DFT results

[DFT-r2SCAN] NaCl-type CeS: unit cell volume (Z = 4) = 195.9 Å³
[DFT-r2SCAN] BOsSc2 in #166: unit cell volume (hexagonal axes) = 188.2 Å³, number of formula units Z = 3, volume per atom = 15.68 Å³
[DFT-PBEsol] NaAu in Fd-3m: unit cell volume (16 atoms) = 312.2 Å³
[SevenNet-0 (machine-learned potential)] AgAu in #166: unit cell volume (hexagonal axes) = 108.4 Å³, number of atoms in the cell = 6, volume per atom = 18.06 Å³
[DFT-PBE] Ca3PbH2 in Cmcm: unit cell volume (24 atoms) = 542.6 Å³, volume per atom = 22.61 Å³
[SevenNet-l3i5+D3(BJ) (machine-learned potential)] AgCl2Cu in #156: unit cell volume (4 atoms) = 87.16 Å³
[DFT-r2SCAN] O6TeW in #14: unit cell volume (Z = 2) = 197.1 Å³, volume per atom = 12.32 Å³
[MS0] BaMg2O3 in Immm: unit cell volume (12 atoms) = 158.4 Å³
[MS-B86bl] rock-salt YN in Fm-3m: unit cell volume (8 atoms) = 118.4 Å³
[ADP (force field)] CuTa in #166 (remark: doubtful: it relaxed to a cell whose proportions differ from the given one's by over 8%): unit cell volume (hexagonal axes) = 96.20 Å³, number of formula units Z = 3, volume per atom = 16.03 Å³
[DFT-r2SCAN] ordered Ni3Te1.5Se0.5 in #146: unit cell volume (hexagonal axes, 30 atoms) = 506.9 Å³
[DFT-PBEsol] AgBr2Cl4Fr2Sc in #139: unit cell volume (Z = 2) = 589.9 Å³, volume per atom = 29.49 Å³
[DFT-r2SCAN] Sn in Pm-3m: unit cell volume (1 atom) = 28.62 Å³
[DFT-HSE06] Mn6NbTa2V3 in #65: unit cell volume = 308.1 Å³, number of atoms in the cell = 24, volume per atom = 12.84 Å³
[DFT-PBEsol] ordered W0.8Mo0.2 in #166: unit cell volume (hexagonal axes) = 234.3 Å³, number of atoms in the cell = 15, volume per atom = 15.62 Å³
[BEEF-vdW] CdSiSbAs in I212121: unit cell volume (Z = 4) = 455.5 Å³
[OFR2] Cu3Ga2Ni in #164: unit cell volume (6 atoms) = 74.38 Å³
[r2SCANh] NaBrO3 in P213: unit cell volume (20 atoms) = 294.6 Å³, volume per atom = 14.73 Å³
[DFT (LDA)] MgN2Sc4Ti2Zn in #139: unit cell volume = 310.2 Å³, number of atoms in the cell = 20
[DFT-HSE06] HfS2Sn in #166: unit cell volume (hexagonal axes) = 284.1 Å³, number of formula units Z = 3
[MACE-MPA-0 (machine-learned potential)] AgRhRu6 in #10: unit cell volume = 114.7 Å³, number of atoms in the cell = 8, volume per atom = 14.34 Å³
[DFT-PBEsol] As2Ni4Sr in #166: unit cell volume (hexagonal axes) = 319.0 Å³, number of atoms in the cell = 21
[BEEF-vdW] Be2Ag4SiGeTe8 in Amm2: unit cell volume = 955.5 Å³, number of atoms in the cell = 32
[SevenNet-l3i5 (machine-learned potential)] Co2Fe5Pd3 in #10: unit cell volume = 130.0 Å³, number of atoms in the cell = 10